Computed values

Task: estimate the HSE06+D3 result for Dy2Mg2NiCuBi4 (R3m).
Answer: unit cell volume (hexagonal axes) 702.9 Å³, number of formula units Z 3 and volume per atom 23.43 Å³

Task: estimate the PBEsol result for Au2AgCuIn (R3m).
Answer: volume of the unit cell (hexagonal axes, Z = 3) 253.6 Å³

Task: estimate the r²SCAN result for Rb3VO4 (P-42_1c).
Answer: unit cell volume 321.8 Å³, number of formula units Z 2 and volume per atom 20.11 Å³

Q: What does PBE give for ScZrBi (Pmmn)?
A: The unit cell volume is 287.9 Å³ and the number of formula units Z is 4.

Task: estimate the PET-MAD-S 1.6 (machine-learned potential) result for TaNbW2 (Fm-3m).
Answer: unit cell volume 270.6 Å³ and number of formula units Z 4

Q: What does MACE-MPA-0 (machine-learned potential) give for ZrFeGa (P-62m)?
A: The cell volume is 142.0 Å³ and the number of atoms in the cell is 9.

Task: estimate the TM result for CaYPd2As2 (P-3m1).
Answer: unit cell volume 121.6 Å³, number of formula units Z 1 and volume per atom 20.27 Å³

Q: What does rev-vdW-DF2 give for CdPbO2 (P4mm)?
A: The volume of the conventional unit cell is 71.35 Å³ and the number of formula units Z is 1.

Task: estimate the MS2 result for SrGa2B2N (I4/mmm).
Answer: unit cell volume 161.0 Å³ and number of atoms in the cell 12

Task: estimate the SevenNet-l3i5 (machine-learned potential) result for BaLi2SiTe3Se (Cm).
Answer: unit cell volume 489.6 Å³ and number of formula units Z 2

Q: What does r2SCAN+rVV10 give for Li2Si4O9 (P2)?
A: The unit cell volume (30 atoms) is 425.1 Å³.

Q: What does LDA give for HgPd(CN)2 (Imm2)?
A: The unit-cell volume is 195.5 Å³ and the number of formula units Z is 2.

Q: What does PBEsol give for Zr2Ta4Mo2SiGe3 (C2)?
A: The unit cell volume is 399.2 Å³, the number of formula units Z is 2 and the volume per atom is 16.63 Å³.

Q: What does PET-MAD-S 1.6 (machine-learned potential) give for ordered In0.5Al0.5N (P3m1)?
A: The cell volume is 103.3 Å³ and the number of atoms in the cell is 8.

Q: What does SevenNet-l3i5 (machine-learned potential) give for BaNiWSnO6 (F-43m)?
A: The unit cell volume (40 atoms) is 532.1 Å³.

Task: estimate the r²SCAN result for TaW2GeSi5 (I4mm).
Answer: unit cell volume 252.2 Å³ and number of atoms in the cell 18

Task: estimate the SG4 result for Ga2S2Te (I41md).
Answer: volume of the conventional unit cell (20 atoms) 498.3 Å³ and volume per atom 24.91 Å³

Task: estimate the r²SCAN result for MoTcSi (Pnma).
Answer: conventional cell volume 171.4 Å³ and number of atoms in the cell 12

Q: What does MACE-MPA-0 (machine-learned potential) give for CoPt (P-3m1)?
A: The volume of the conventional unit cell (4 atoms) is 55.11 Å³.

Task: estimate the r²SCAN result for Sc3CSb (Pm-3m).
Answer: unit-cell volume 91.90 Å³, number of atoms in the cell 5 and volume per atom 18.38 Å³

Task: estimate the r2SCAN+rVV10 result for Cs3Rb2InI6 (C2/m).
Answer: cell volume V (Z = 2) 1224 Å³

Q: What does r2SCAN+rVV10 give for Nb2MoNi (P4/mmm)?
A: The unit-cell volume is 61.63 Å³ and the number of atoms in the cell is 4.

Q: What does r2SCAN+D3(BJ)-ATM+SOC give for ordered BaTe0.25Se0.75 (R-3m)?
A: The cell volume V (hexagonal axes) is 909.0 Å³, the number of atoms in the cell is 24 and the volume per atom is 37.88 Å³.

Q: What does r²SCAN give for Cu3As (P6_3/mmc)?
A: The volume of the conventional unit cell (Z = 2) is 102.6 Å³.